trigonal PdZrF6 (P-31c, #163); r²SCAN; largest sphere-integrated spin magnetisation 1.46 μ_B
rhombohedral MgTi4Se8 (R-3m, #166); r²SCAN; D(EF) 0.47 per eV per atom
orthorhombic LaSn5 (Immm, #71); r²SCAN; elastic constant C44 19.6 GPa; elastic constant C55 38.1 GPa; elastic constant C66 25.5 GPa
monoclinic ZrNbAl6 (C2/m, #12); r²SCAN; ρ(300 K) 18 μΩ·cm
trigonal PtSbSe (P3m1, #156); r²SCAN; electric field gradient Vzz at Sb 7.77 ×10²¹ V/m²; EFG asymmetry parameter η at the Sb site 0.00; magnitude of e²qQ/h at the Sb site 102 MHz; highest ν_NQR(Sb) 30.6 MHz; electric field gradient Vzz at Se 5.65 ×10²¹ V/m²; EFG asymmetry parameter η at the Se site 0.00
triclinic C14H11N5 (P-1, #2); r2SCAN+rVV10; splitting of the top two valence bands 0.08 eV
monoclinic tellurium pentoxide (P21, #4), O vacancy, 2a site at (0.17, 0.58, 0.79); r2SCAN with HSE06 band edges (remark: further charges may be stable); E_ZPL (electron capture, initial charge +2) 1.71 eV; E_rel (e⁻ capture at q = +2) 0.86 eV; mean phonon energy ħω for electron capture at q = +2 44 meV; classical electron capture barrier ΔEb (initial charge +2) 0.21 eV; luminescence band maximum for radiative capture of an electron by the defect with charge +2 0.85 eV; free-to-bound emission linewidth at 300 K (electron capture in charge state +2) 0.55 eV
SrWON2 (Pca21), at 600 K; r²SCAN; median free path ℓ of the phonons that carry heat 6.5 nm; median heat-carrier speed 2.8 km s⁻¹; median lifetime of the phonons responsible for heat conduction 2.8 ps
monoclinic Sr6Se5S (C2/m, #12), 600 K; r2SCAN+rVV10; frequency ω at which the normalized cumulative κL reaches 50% 59 1/cm; frequency ω at which the normalized cumulative κL reaches 90% 110 1/cm
orthorhombic ordered Cd0.5Zn0.5S (Pmc21, #26); a photovoltaic cell's simulation (drift-diffusion, with HSE06's gap and AMSET on r2SCAN's bands); power conversion efficiency under 405 nm laser illumination 61.3 %; FF under 405 nm laser irradiation 89 %; Jsc/Pin (405 nm laser) 322 mA/W; open-circuit voltage under 405 nm laser illumination 2.15 V
orthorhombic Ta2VB4 (Immm, #71), (015) surface; r²SCAN; work function φ 4.8 eV
monoclinic Pb2Ti3O8 (C2/m, #12); r2SCAN+SOC; undoped electrical conductivity over relaxation time along the best-conducting direction at 900 K 0.00011 ×10¹⁸ per Ω m s; undoped σ/τ along the second-best conducting axis at 900 K 5.3e-05 ×10¹⁸ per Ω m s; σ3/τ (undoped, 900 K) 4.4e-05 ×10¹⁸ per Ω m s
orthorhombic NaCrF6 (Pnma, #62); r2SCAN+U and HSE06; strongest infrared line wavenumber 641 1/cm; integrated molar absorption coefficient of the strongest IR band 643 km/mol; combined IR intensity of all vibrational modes 2455 km/mol; highest LO frequency of the IR-active modes 798 1/cm
wurtzite gallium mononitride; GGA-PBE (remark: the highest of several in any direction); ωLO(Γ) 696 1/cm; vs experiment: zone-centre LO phonon 92 meV (approximate)
hexagonal trisodium antimonide (P63/mmc, #194); r2SCAN+rVV10 and r2SCAN; ⟨ħω_LO⟩ 19 meV
AlGaSb (62.5% Al)–AlSb heterointerface, (001) orientation, at the in-plane lattice constant of GaSb; HSE06+SOC; electron barrier from the first layer into the second layer -0.018 eV; hole barrier from the first layer into the second layer 0.173 eV; calculated band gap of the first layer 1.302 eV; calculated band gap of the second layer 1.456 eV
orthorhombic Ca2UN3 (Immm, #71); r²SCAN; formation enthalpy -1.6 eV per atom
hexagonal Zr6MnIn2 (P-62m, #189), neutral Zr self-interstitial, simulation box of 27 atoms; r2SCAN+rVV10; DOS within ~0.4 eV of EF 0.928 states/eV per atom
trigonal Zr3C2N (P-3m1, #164), (0001) surface, outermost layer a half-occupied layer of N, subsurface Zr; r²SCAN; surface formation energy 2.9 J m-2
rhombohedral Zn6InGa8 (R-3, #148); r²SCAN; n(Ga 4s) per atom summed over filled states 1.3; DOS-weighted average of E − EF over occupied Ga 4s states -6.08 eV; n(Ga 4p) per atom summed over filled states 2.4; DOS-weighted average of E − EF over occupied Ga 4p states -4.04 eV
tetragonal TiIrCoGe (I-4m2, #119); r²SCAN (remark: without LO-TO splitting); highest-frequency Γ mode without LO–TO splitting 297 1/cm
orthorhombic MgAlB6 (Cmce, #64); r²SCAN; formation enthalpy 0.0 eV per atom
tetragonal Zr2Pt2GaBi (I-42d, #122), Te at the Bi position, in the growth limit that most favours this defect; r2SCAN with HSE06 band edges (remark: further charges may be stable); E_form at the VBM (q = +1) -0.29 eV; E_form at the VBM (q = 0) 0.94 eV
CaGdCuS3 (Cmcm); r²SCAN; hole effective mass along a 1.0 m0; c-axis hole mass mh,c 1.4 m0; b-axis hole mass mh,b 2.7 m0
monoclinic GaAl5As5Sb (Pm, #6), Se at the As position (site 5 of 5), substituted fraction x = 1/20; AM05 (remark: doubtful: it includes the strain energy of another functional's geometry); substitution energy E_sub 0.4 eV
tetragonal SrGaAlTe4 (P4/nbm, #125), 300 K; r2SCAN+rVV10; size of cubic forces relative to harmonic forces in per cent for classical thermal motion 19; Γ_4ph as a percentage of Γ_total for heat-carrying phonons 8; Wigner coherence term as a percentage of total κL 4
γ-Fe2WO6; r2SCAN+U; modulus of elasticity in shear 85 GPa; modulus of elasticity 224 GPa
orthorhombic strontium gallate (Ama2, #40); r²SCAN; electron effective mass along the c axis 0.35 m0; b-axis electron effective mass 0.39 m0; electron effective mass along a 0.41 m0
triclinic C30H24O4P2 (P-1, #2); r2SCAN+rVV10; volume 10 Å³/atom
hexagonal Sc2MgO (P63/mmc, #194), spin-orbit: if heavy; linear response in r2SCAN; EPC constant λ 0.31
orthorhombic NbVW (Cmme, #67); r²SCAN; density of states at the Fermi level with spin-orbit coupling 0.93 per eV per atom; cohesive energy Ec including the spin-orbit interaction 6.21 eV per atom
Cs2RbUBr8 (P2/m); r2SCAN+rVV10 shifted to the HSE06 gap; RI at 589 nm (along b) 1.33; refractive index (589 nm, 32° from c) 1.62; refractive index at 589 nm in a direction 50° from the a axis 1.90